Calculated properties

At the PBEsol level, CaAg3In (I4mm) shows a conventional cell volume (Z = 2) of 218.8 Å³ and a volume per atom of 21.88 Å³.

According to PBEsol, dhcp Co has a conventional cell volume of 41.46 Å³ and a number of atoms in the cell of 4.

According to PBEsol, CrTiHfN3 (Imm2) has a conventional cell volume of 118.7 Å³ and a number of formula units Z of 2.

According to r²SCAN, CuAg2In2 (C2/c) has a conventional cell volume of 373.8 Å³ and a number of atoms in the cell of 20.

At the PBEsol level, CuPt-type GaAs0.5Sb0.5 shows a conventional cell volume (hexagonal axes, 12 atoms) of 307.1 Å³.

According to LDA, Sn2Ge3S2Se3 (R3m) (remark: doubtful: it relaxed to a cell whose proportions differ from the given one's by over 8%) has a conventional cell volume (hexagonal axes, 30 atoms) of 660.4 Å³.

At the SevenNet-l3i5 (machine-learned potential) level, ordered Mg0.8Zn0.2Se (R-3m) shows a conventional cell volume (hexagonal axes, 30 atoms) of 619.1 Å³.

At the r2SCAN+U level, Ni2MnGeO6 (R3) shows a conventional cell volume (hexagonal axes, 30 atoms) of 286.8 Å³.

According to r²SCAN, Be31FeO32 (Fmm2) has a conventional cell volume of 1861 Å³ and a number of formula units Z of 4.

At the BEEF-vdW level, rock-salt NaH shows a conventional cell volume (8 atoms) of 113.9 Å³ and a volume per atom of 14.24 Å³.

At the r²SCAN level, BaF3 (P21/m) shows a conventional cell volume (Z = 2) of 123.4 Å³.

At the r²SCAN level, TeSeO4 (C2221) shows a conventional cell volume (Z = 4) of 348.7 Å³ and a volume per atom of 14.53 Å³.

At the r²SCAN level, Y4O5 (P2) shows a conventional cell volume (Z = 8) of 1207 Å³.

According to r²SCAN, Sc2Zr3Fe2 (C2/m) has a conventional cell volume (Z = 2) of 278.0 Å³.

At the r2SCAN+U level, Cu9Ta10F60 (P-1) shows a conventional cell volume of 1123 Å³ and a number of atoms in the cell of 79.

At the r²SCAN level, NdTaO4 (C2/c) shows a conventional cell volume (24 atoms) of 318.5 Å³.

At the HSE06 level, Pd2Te (P63/mmc) shows a conventional cell volume of 115.7 Å³ and a number of formula units Z of 2.

According to AM05, Mg3Ru2Ag (P4/mmm) has a conventional cell volume of 95.64 Å³ and a number of formula units Z of 1.

According to HSE06, Si5Ge4Sn (Imm2) has a conventional cell volume of 448.1 Å³, a number of formula units Z of 2 and a volume per atom of 22.40 Å³.

At the PBEsol level, AlTa2O6 (P42/mnm) shows a conventional cell volume (Z = 2) of 192.2 Å³.

At the LDA level, BaIrRhO6 (P312) shows a conventional cell volume of 128.1 Å³ and a number of atoms in the cell of 9.

According to r²SCAN, TlHgRu2O8 (C2/m) has a conventional cell volume of 381.6 Å³ and a number of formula units Z of 2.

According to PBEsol, Cs5HBr2F2 (C2/m) has a conventional cell volume of 690.7 Å³ and a number of formula units Z of 2.

At the SevenNet-l3i5 (machine-learned potential) level, 3R-AgInO2 shows a conventional cell volume (hexagonal axes) of 185.5 Å³ and a number of formula units Z of 3.